We ran HSE06 on a randomly substituted solid solution of Gd0.125Y0.875TaO4 (C2/c, no. 15) and found that its calculated VBM–CBM gap is 5.7 eV.
When quaternary Heusler CrFeCoGe (F-43m) is calculated with PBEsol+SOC, the calculated VBM–CBM gap is 0.0 eV.
When ZrPt5Ga (P4/mmm, no. 123) is calculated with r2SCAN, the calculated VBM–CBM gap is 0.0 eV.
When YNbSi (I4/mmm, no. 139) is calculated with r2SCAN, the calculated VBM–CBM gap is 0.0 eV.
When SrCuTeO6 (P312, no. 149) is calculated with HSE06, the calculated VBM–CBM gap is 1.6 eV.
When KNa7Pb2O7 (P21/c) is calculated with HSE06, the calculated VBM–CBM gap is 1.8 eV.
We ran HLE17 on In2ZrBr6 (R-3, no. 148) and found that its calculated VBM–CBM gap is 2.2 eV.
We ran HSE06 on NH4Fe(SO4)2·2H2O (P1, no. 1) and found that its calculated VBM–CBM gap is 3.4 eV.
We ran LDA on half-Heusler MnCoTe (uniaxially strained by -3% along [111]) and found that its calculated VBM–CBM gap is 0.0 eV.
We ran HSE06 on CaPtTeO6 (P312, no. 149) and found that its calculated VBM–CBM gap is 4.1 eV.
When GdBi3O4Cl4 (Pmm2, no. 25) is calculated with HSE06, the calculated VBM–CBM gap is 3.8 eV.
We ran r2SCAN on Rh3Te2 (Cmcm, no. 63) and found that its calculated VBM–CBM gap is 0.0 eV.